First-principles data

We ran r²SCAN on the (110) surface of Ba2Sb2O7 in Imma (remark: may be polar) and found that its surface energy is 1.08 J/m². When KPaGeO5 in #15 is calculated with r²SCAN, the field gradient Vzz (Ge) is -1.59 ×10²¹ V/m², the field gradient's asymmetry (Ge) is 0.32, the quadrupole coupling size (Ge) is 7.53 MHz and the highest NQR line (Ge) is 1.25 MHz. When Ga4Al2As3Bi3 in #156 (keeping the Ga4Al2As3Sb3 lattice) is calculated with PET-OMAD-S (machine-learned potential), the bulk modulus is 61 GPa. When Ca2Au3In6 in P-62m is calculated with r²SCAN, the interband ε2 (0.5 eV) is 65, the interband ε2 (0.75 eV) is 71, the interband ε2 (1 eV) is 57, the interband ε2 (1.25 eV) is 36, the interband ε2 (1.5 eV) is 23 and the interband ε2 (2 eV) is 22. When the (11-20) surface plane of CaAu2AgAl2 intermetallic in #164 (8.9 Å slab) is calculated with HSE06, the work function is 4.13 eV. We ran PBEsol on MnZn2 intermetallic in #123 (remark: not the ground state) and found that its elastic constant C12 is 11.57 GPa, its elastic constant C13 is 65.37 GPa, its elastic constant C33 is 163.1 GPa, its elastic constant C44 is 67.90 GPa, its largest spin moment on one atom is 2.792 μB and its Poisson's ratio (Hill average) is 0.289. When KCd2SbBr8 in P2/m is calculated with r2SCAN+rVV10, the calculated band gap is 2.06 eV. We ran r2SCAN+rVV10 on tetragonal Hf3Te2 (001) grown on tetragonal BaHBr (001) and found that its shortest distance across is 3.50 Å and its interface dipole is -0.31 eV. When V2(HPO4)3(PO4) in #1 is calculated with HSE06, the calculated least direct gap is 2.34 eV. We ran r²SCAN on Mg2Pt4Ga3 intermetallic in #64 and found that its field gradient Vzz (Mg) is -0.99 ×10²¹ V/m², its field gradient's asymmetry (Mg) is 0.82, its quadrupole coupling size (Mg) is 4.76 MHz and its highest NQR line (Mg) is 1.30 MHz. We ran r²SCAN on the gadolinium thulium silver oxide GdTmAg2O4 in #164 and found that its net moment without the 4f moments of Tm is 0.00 μB per formula unit. When TiNi3Al2 intermetallic in #164 is calculated with r²SCAN (remark: metallic, and in good metals electrons carry most of the heat), the bulk over shear modulus is 2.28, the longitudinal sound speed is 6.72 km/s, the transverse sound speed is 3.53 km/s, the mean sound speed is 3.95 km/s, the Debye temperature is 510 K and the minimum lattice thermal conductivity is 1.4 W/(m K).